Calculated properties

## Ga4AlN3Sb2 (R3m)
r2SCAN+SOC results
cell volume V (hexagonal axes): 504.1 Å³
number of atoms in the cell: 30
volume per atom: 16.80 Å³

## SnSi<sub>5</sub> (Imm2)
optB86b-vdW results
volume of the unit cell (12 atoms): 269.2 Å³
volume per atom: 22.43 Å³

## KMn<sub>5</sub>Br<sub>12</sub> (C2/m)
r2SCAN+U+rVV10 results
conventional cell volume (36 atoms): 1013 Å³

## VW<sub>5</sub>B<sub>3</sub> (Cm)
r2SCAN results
unit cell volume: 431.3 Å³
number of atoms in the cell: 36

## SiP<sub>2</sub>O<sub>7</sub> (silicon pyrophosphate) (P6<sub>3</sub>/m)
PBE+D3 results
volume of the conventional unit cell (20 atoms): 238.0 Å³
volume per atom: 11.90 Å³

## ZrV<sub>2</sub>Pd<sub>4</sub>As<sub>4</sub> (Pm)
r2SCAN results
volume of the conventional unit cell (11 atoms): 186.7 Å³

## GePb<sub>2</sub>Si<sub>2</sub>C<sub>4</sub>Sn (P1)
PBEsol results
cell volume: 160.4 Å³
number of formula units Z: 1

## KLaBe4N4 (I4/mcm)
r2SCAN results
unit-cell volume: 503.6 Å³
number of formula units Z: 4